Computed values

According to r2SCAN+rVV10, Sc3SeBr7 [P3m1] has an average electron effective mass of 2.00 m₀. According to r2SCAN+rVV10, a sheet of CoSeBr [C2/m] (1 layer) has an average electron effective mass of 0.56 m₀. At the r2SCAN meta-GGA level, beta-Li3TaO4 [C2/c] (remark: doubtful: the cell isn't fully relaxed) shows an average electron effective mass of 1.61 m₀. At the r2SCAN+U level, Co4HoBaO7 [Cmc2_1] shows an average electron effective mass of 16.00 m₀. According to LAK, Ge6SnSe8 [R-3] has an average electron effective mass of 0.63 m₀. According to r2SCAN+rVV10, TiAcRbS4 [P2_1/m] has an average electron effective mass of 2.30 m₀. At the GGA-PBEsol level, RbBaCl3 [R-3] shows an average electron effective mass of 0.46 m₀. According to r2SCAN meta-GGA, ZrSiC2 [P3m1] (-1.5% biaxial strain in the (0001) plane) has an average electron effective mass of 0.32 m₀. According to WC, Mg4SSe2Te [Pmm2] has an average electron effective mass of 0.21 m₀. According to r2SCAN meta-GGA, ScBaNaF6 [P-31c] has an average electron effective mass of 7.40 m₀. At the r2SCAN meta-GGA level, InNaRb2F6 [I4/m] (remark: doubtful) shows an average electron effective mass of 0.57 m₀. According to rVV10, Al4Se3SH4 [P1] (remark: doubtful) has an average electron effective mass of 0.75 m₀. According to DFT-LDA, PSe2 [C2] has an average electron effective mass of 1.19 m₀. According to r2SCAN meta-GGA, AuPbAsO4 [P2/c] has an average electron effective mass of 0.77 m₀. According to r2SCAN meta-GGA, CsNaK4I6 [C2/m] has an average electron effective mass of 0.35 m₀. At the r2SCAN meta-GGA level, TiSr6O8 [Fm-3m] shows an average electron effective mass of 1.40 m₀.